Computed values

C12H13CuNO3 (P-1) by r2SCAN+rVV10 shifted to the HSE06 gap → onset of direct absorption at 1 per μm 2.99 eV, calculated onset above band gap 0.00 eV, onset of direct absorption at 10 per μm 3.38 eV, direct absorption at 589 nm 0.00 per μm, efficiency of an ideal solar cell 0.5 μm thick by direct absorption 3.2 %
CuIn3P2S2 (P-4m2), at 600 K by r2SCAN → lattice thermal conductivity (a) 3.6 W/(m K), lattice thermal conductivity (b) 3.6 W/(m K), lattice thermal conductivity (c) 2.8 W/(m K)
cubic K₁₀SrSi₁₂ (I4̄3m, #217) by HSE06 → calculated least direct gap 1.72 eV, calculated band gap with spin-orbit coupling 1.66 eV
ZrTe₃(001) covered by Nb(110) by r2SCAN+rVV10 → work of separation 2.09 J/m², shortest distance across 2.79 Å, contact potential -0.23 eV
ZrAs2O6F2 (P-3m1) by optB86b-vdW (remark: doubtful: it includes the strain energy of another functional's geometry) → energy of formation -2.10 eV per atom
inverse perovskite Ba₃SiO, negative charge carriers (e⁻) by r2SCAN + SOC (remark: The undoped crystal's own electrons and holes change the coefficient by 10 μV/K or more up to 10¹⁹ per cm³ at 600 K and up to 10¹⁹ at 900 K, and the second set's often at heavier doping and lower temperature too. Those values hang on the gap, and on giving electrons and holes the same relaxation time. r2SCAN usually makes a gap too narrow. HSE06 gives these bands a gap of 0.60 eV) → Seebeck coefficient at 900 K (doping 1e+18 per cm³) -34 μV/K, Seebeck coefficient at 900 K (doping 1e+19 per cm³) -153 μV/K, Seebeck coefficient at 900 K (doping 1e+20 per cm³) -228 μV/K, Seebeck coefficient at 900 K (doping 1e+21 per cm³) -102 μV/K
Sr3Ge2B6O16 (P-1), Be on B's site, site 2i at 0.27 0.74 0.3 by r2SCAN with HSE06 band edges (remark: further charges may be stable) → transition level above valence band (0/-1) 1.90 eV, transition level below conduction band (0/-1) 4.71 eV
tetragonal Zr₂Pt₂GaBi (I4̄2d, #122), H in an interstitial position, at the chemical potential limit most favorable to the defect by r2SCAN with HSE06 band edges → formation energy with Fermi level at valence band top (charge +1) 0.62 eV, formation energy with Fermi level at valence band top (charge -1) 2.45 eV
orthorhombic RuPdInGa (Pmmm, #47) by HISS → calculated band gap 0.00 eV
tetragonal Fe₄Pt₅Ni₄(101) surface (I4/m, #87), 10.3-Å-thick slab by PBEsol → net moment 1.27 μB per atom
cubic Pb₂Tb₂O₇ (Fd3̄m, #227) by G0W0@r2SCAN (remark: 4f levels left out) → calculated band gap by G0W0 2.51 eV
monoclinic K₂Ce(NO₃)₆ (P2₁/c, #14) by r2SCAN → shear modulus 9.2 GPa, Young's modulus 23.9 GPa, Poisson ratio 0.31, density 2.78 g/cm³, hydrostatic bulk modulus 20.4 GPa, universal anisotropy index 0.84
tetragonal SrCa₂AsN (P4/mmm, #123) by r2SCAN → shear modulus 50.8 GPa, Young's modulus 119 GPa, Poisson ratio 0.17, density 3.71 g/cm³, hydrostatic bulk modulus 60.9 GPa, universal anisotropy index 0.14
MgScGaS4 (Imma) by r2SCAN → volume 20.1 Å³ per atom
Cs2ZnSe2 (Ibam) by r2SCAN+rVV10 → mean Bader basin volume (Cs) 39.8 Å³, mean Bader basin volume (Zn) 13.9 Å³, mean Bader basin volume (Se) 40.3 Å³
monoclinic Ga₂AlB₃N₂P₄ (Cm, #8), +0.75% isotropic strain within the (001) plane by PET-OMAD-S (machine-learned potential) → lowest optical phonon at the zone centre (negative if imaginary) 93.12 cm⁻¹
trigonal Fr₂NaCrH₆ (P3̄m1, #164) by r2SCAN → Curie Weiss temperature -3.3 K
monoclinic Y₄Te₂SeS₄ (C2/m, #12) by r2SCAN+rVV10 shifted to the HSE06 gap → refractive index at 589 nm (along b) 2.74, refractive index at 589 nm (at 52° from a) 2.80, refractive index at 589 nm (at 37° from c) 3.13
Ti3SeS5 (P31m) by MACE-MPA-0 (machine-learned potential) (remark: doubtful: it includes the strain energy of another functional's geometry) → energy of formation -1.25 eV per atom
In0.5Ga0.5As/In0.5Ga0.5As0.875Sb0.125 on InP(001) by HSE06 + SOC → electron barrier from the first layer into the second -0.0206 eV, hole barrier from the first layer into the second -0.173 eV, calculated first layer's gap 0.652 eV, calculated second layer's gap 0.458 eV
ScGaAlN3 (P63mc) by PET-MAD-S 1.6 (machine-learned potential) → energy of formation -1.34 eV per atom
ferroelectric LiTaO3 (R3c), +1% uniaxial strain along [1-100] by HSE06 → mean electron mass 0.96 electron masses
Ba3MgRhO6 (R-3c) by r2SCAN → bulk modulus 108 GPa
CaPb2I6 (R-3m) by r2SCAN+rVV10 → hole mass (in the ab plane) 2.7 m_e, hole mass (along c) 1.6 m_e